crystal & symmetry & method & result \\
\hline
BaSrGe$_{4}$As$_{4}$ & #10 & r2SCAN+rVV10+SOC & cell volume 244.5 Å³; number of atoms in the cell 10; volume per atom 24.45 Å³ \\
ruthenium vanadium oxide Ru$_{2}$VO$_{5}$ & #6 & r2SCAN+U & cell volume (16 atoms) 178.4 Å³ \\
In4Al2NAs5 & P3m1 & DFT-r2SCAN & cell volume (12 atoms) 290.6 Å³ \\
SrCu$_{2}$GeS$_{4}$ & #154 & MACE-MPA-0+D3(BJ) (machine-learned potential) & cell volume (24 atoms) 486.8 Å³ \\
MgGaSbSe & Pmm2 & r2SCAN+rVV10 & cell volume 329.6 Å³; number of formula units Z 3 \\
barium strontium bromide BaSr$_{2}$Br$_{6}$ & #162 & DFT-r2SCAN & cell volume 363.7 Å³; number of atoms in the cell 9 \\
VGeO4 & I41md & PET-OMat-S (machine-learned potential) & cell volume 240.3 Å³; number of atoms in the cell 24 \\
cesium copper iodide CsCu$_{2}$I$_{3}$ & #63 & LAK & cell volume (24 atoms) 881.8 Å³ \\
SiSnO$_{4}$ & #65 & PET-OMat-S+D3(BJ) (machine-learned potential) & cell volume 120.6 Å³; number of formula units Z 2 \\
potassium magnesium beryllium selenide K$_{2}$MgBe$_{2}$Se$_{4}$ & #12 & DFT-r2SCAN & cell volume (18 atoms) 410.8 Å³ \\
cesium sodium aluminum hydride Cs$_{2}$NaAlH$_{6}$ & #225 & revTPSS & cell volume (Z = 4) 619.3 Å³ \\
lutetium scandium boride Lu$_{3}$ScB$_{8}$ & #191 & DFT-PBEsol & cell volume (12 atoms) 127.4 Å³ \\
CoCu intermetallic & #221 & PET-OMat-S (machine-learned potential) & cell volume 22.66 Å³; number of atoms in the cell 2 \\
zinc copper gallium selenide Zn$_{2}$CuGaSe$_{4}$ & #25 & DFT-r2SCAN & cell volume (Z = 1) 179.7 Å³ \\
TiRuAs & P-62m & DFT-r2SCAN & cell volume (9 atoms) 134.1 Å³; volume per atom 14.90 Å³ \\
NbNi6Cd & P4/mmm & N12 & cell volume (Z = 1) 97.64 Å³ \\
SrHfIr2Al & I-4m2 & DFT (LDA) & cell volume 198.2 Å³; number of formula units Z 2; volume per atom 19.82 Å³ \\
barium manganese arsenide BaMn$_{2}$As$_{2}$ & #139 & HSE06+D3 & cell volume (Z = 2) 227.6 Å³; volume per atom 22.76 Å³ \\
SnC$_{2}$Si$_{5}$ & #8 & DFT-PBEsol & cell volume 240.5 Å³; number of formula units Z 2; volume per atom 15.03 Å³ \\
PbSbAsO$_{6}$ & #149 & MACE-MPA-0 (machine-learned potential) & cell volume 128.4 Å³; number of formula units Z 1; volume per atom 14.27 Å³ \\
SiO$_{2}$ & #141 & optB88-vdW & cell volume 105.0 Å³; number of atoms in the cell 12 \\
Zr$_{2}$Hf$_{2}$S$_{7}$Se & #8 & PET-OMat-S+D3(BJ) (machine-learned potential) & cell volume 543.0 Å³; number of formula units Z 2 \\
cadmium tin oxide CdSnO$_{2}$ & #6 & PBE+D3(BJ) & cell volume 206.9 Å³; number of atoms in the cell 12 \\
Y$_{4}$N$_{2}$SSe$_{2}$ & #12 & DFT-r2SCAN & cell volume (Z = 2) 400.9 Å³ \\